1. Zn2Hg2STe3 (space group P3m1): PBEsol volume per atom 28.8 Å3/atom
2. Gd3WO9B (space group P63): r2SCAN and HSE06 low-frequency dielectric constant 15.6
3. NiAs-type MnSe: r²SCAN mean Bader basin volume V_Bader of Mn 12.1 Å³, mean Bader basin volume V_Bader of Se 27.4 Å³
4. GaFe6Mn (space group P-6m2): r²SCAN mass density 7.87 g/cm^3